Simulation summary

Task: estimate the AMSET without the carriers' screening of phonons (r2SCAN's bands fitted to HSE06's, with spin-orbit coupling) result for RbCu3Se2 (space group P-3m1).
Answer: POP share of the total electron scattering rate at 600 K (pure crystal) 98 %, ratio of the maximum n-type power factor along the best axis to the worst-axis power factor at the same carrier concentration (AMSET, 600 K) 1.9, maximum n-type power factor along the best axis at 600 K (AMSET) 15.2 μW/(cm K²), electrical conductivity at an electron concentration of 10¹⁹ cm⁻³ and 600 K (AMSET) 18 S/cm and AMSET carrier mobility at an n-type doping level of 10¹⁹ cm⁻³ and T = 600 K 11 cm² V⁻¹ s⁻¹